Simulation summary

When Ag3ReI2Br6 (space group C2/m) is calculated with r2SCAN+rVV10, the formation energy is -0.35 eV per atom.
When C14H10FNO2 (space group P-1) is calculated with r2SCAN+rVV10, the formation energy is -0.21 eV per atom.